Ga2NP (P3m1) by PET-OMat-S (machine-learned potential) -> volume of the unit cell 64.49 Å³, number of atoms in the cell 4
cubic stannic sulfide (Fd-3m) by MACE-MPA-0 (machine-learned potential) -> volume of the unit cell 1145 Å³, number of formula units Z 16, volume per atom 23.84 Å³
rhombohedral Ba3Bi4O9 (R32) by PBEsol -> volume of the unit cell (hexagonal axes, 48 atoms) 915.1 Å³
In4SbN3 (Pm-3m) by LAK -> volume of the unit cell 144.6 Å³, number of formula units Z 1
monoclinic IOV (P2/c) by r2SCAN+rVV10 -> volume of the unit cell (6 atoms) 123.5 Å³, volume per atom 20.58 Å³
rhombohedral Bi2ClSe (R-3m) by r2SCAN+rVV10 -> volume of the unit cell (hexagonal axes, Z = 6) 761.5 Å³
tetragonal BaRe4Si4 (I4/m) by r2SCAN -> volume of the unit cell 324.5 Å³, number of atoms in the cell 18
tetragonal As2Nb2O9Pb (I4/mmm) by MACE-MPA-0 (machine-learned potential) -> volume of the unit cell 379.6 Å³, number of formula units Z 2
cubic BiPd2Sc (Fm-3m) by r2SCAN -> volume of the unit cell 301.0 Å³, number of formula units Z 4
cubic AgO6ScSr2 (Fm-3m) by PBEsol -> volume of the unit cell 507.6 Å³, number of formula units Z 4
rhombohedral HgSeTe3Zn3 (R3m) by Stillinger-Weber (force field) -> volume of the unit cell (hexagonal axes) 672.6 Å³, number of formula units Z 3
monoclinic elemental phosphorus (P2/m) by r2SCAN+rVV10 -> volume of the unit cell 80.50 Å³, number of atoms in the cell 4
Cu2InBTe2Se2 (P1) by PET-OMAD-S (machine-learned potential) -> volume of the unit cell 181.1 Å³, number of atoms in the cell 8, volume per atom 22.63 Å³
Cu3In2ScO6 (C2/m) by MACE-MPA-0 (machine-learned potential) -> volume of the unit cell 335.3 Å³, number of atoms in the cell 24
heterogenite-2H (cobalt(III) oxyhydroxide) by PBE -> volume of the unit cell 62.40 Å³, number of formula units Z 2, volume per atom 7.800 Å³
tetragonal MgS2SeSn2 (I4/mmm) by PET-OMAD-S (machine-learned potential) -> volume of the unit cell (12 atoms) 273.3 Å³
SiTiN2 (R-3m) by r2SCAN -> volume of the unit cell (hexagonal axes) 102.6 Å³, number of formula units Z 3, volume per atom 8.550 Å³
trigonal CoMn2O3 (P-3m1) by rigid-ion Morse (force field) (remark: doubtful: it relaxed to a cell whose proportions differ from the given one's by over 8%) -> volume of the unit cell 62.78 Å³, number of atoms in the cell 6, volume per atom 10.46 Å³
RbAlW2O8 (P-3m1) by r2SCAN+U -> volume of the unit cell 201.5 Å³, number of atoms in the cell 12, volume per atom 16.79 Å³
rhombohedral Pt3S2 (R32) by MACE-MPA-0 (machine-learned potential) -> volume of the unit cell (hexagonal axes) 256.4 Å³, number of atoms in the cell 15
hexagonal GeSi (P6_3mc) by GFN1-xTB (tight binding) -> volume of the unit cell (12 atoms) 277.7 Å³, volume per atom 23.14 Å³
L12 scandium trialuminide (Pm-3m) by HSE06 -> volume of the unit cell (4 atoms) 68.56 Å³
WSSe (P-3m1) by GFN1-xTB (tight binding) -> volume of the unit cell 107.7 Å³, number of atoms in the cell 6, volume per atom 17.95 Å³
monoclinic Al2NiSe4 (C2/m) by SevenNet-l3i5 (machine-learned potential) (remark: not the ground state) -> volume of the unit cell 268.3 Å³, number of formula units Z 2